{"compound": "monoclinic CK2N2", "space_group": "C2/m", "system": "absolute temperature 300 K", "method": "r2SCAN", "isochoric heat capacity [MJ/(m³ K)]": 1.77}